Calculated properties

At the r²SCAN level, Ni₂Pt₅Cu₂ (space group C2/m, monoclinic) shows a nearest neighbours (Ni–Pt) of 2.63 Å, a nearest neighbours (Pt–Cu) of 2.66 Å and a nearest neighbours (Pt–Pt) of 2.66 Å.
According to r²SCAN, Hf₂FeCo₂IrAl₂ (space group P4̄m2, tetragonal) has a nearest neighbours (Hf–Co) of 2.61 Å, a nearest neighbours (Hf–Fe) of 2.61 Å, a nearest neighbours (Co–Al) of 2.62 Å, a nearest neighbours (Fe–Al) of 2.62 Å and a nearest neighbours (Ir–Al) of 2.66 Å.
At the r²SCAN+U+rVV10 level, RbCdFe2Cl8 (space group C2/m) shows a nearest neighbours (Fe–Cl) of 2.21 Å, a nearest neighbours (Cd–Cl) of 2.59 Å and a nearest neighbours (Rb–Cl) of 3.29 Å.
At the r²SCAN level, Ca₂RhAg₃ (space group R3̄m, rhombohedral) shows a nearest neighbours (Ag–Ag) of 2.75 Å, a nearest neighbours (Rh–Ag) of 2.82 Å and a nearest neighbours (Ca–Rh) of 3.22 Å.